Computed values

1. MgZnBr4 (space group P-1): PET-OMat-S+D3(BJ) (machine-learned potential) cell volume 155.1 Å³, number of formula units Z 1
2. SmOBr (space group P4/nmm): r²SCAN+rVV10 cell volume 122.8 Å³, number of atoms in the cell 6
3. RhTaMoO7 (space group Cc, #9): r²SCAN+rVV10 cell volume (40 atoms) 448.8 Å³
4. Cd2TaO3(BO3) (space group Cmcm, #63): r²SCAN cell volume (40 atoms) 492.8 Å³, volume per atom 12.32 Å³
5. KLiZnO2 (space group P3m1, #156): MACE-MPA-0 (machine-learned potential) cell volume 65.58 Å³, number of formula units Z 1
6. ordered PbZnS0.5Te1.5 (space group R3m, #160): PET-OMAD-S (machine-learned potential) cell volume (hexagonal axes) 775.1 Å³, number of atoms in the cell 24, volume per atom 32.29 Å³
7. Eu2ZnH6 (space group P-3m1, #164): MACE-MPA-0 (machine-learned potential) cell volume (9 atoms) 95.56 Å³, volume per atom 10.62 Å³
8. CaMg2AlN3 (space group P63/mmc, #194): r²SCAN cell volume 171.5 Å³, number of atoms in the cell 14
9. HfRu4Ge3 (space group Pmmm, #47): r²SCAN cell volume (8 atoms) 115.1 Å³
10. Fe10CoPt (space group P-1, #2): PET-OMat-S (machine-learned potential) cell volume 145.0 Å³, number of formula units Z 1
11. ZrW2O8 (space group P-3m1, #164): r²SCAN cell volume 184.4 Å³, number of atoms in the cell 11
12. In3GaSb4 (space group P-43m, #215): GGA-PBE cell volume 278.8 Å³, number of formula units Z 1, volume per atom 34.85 Å³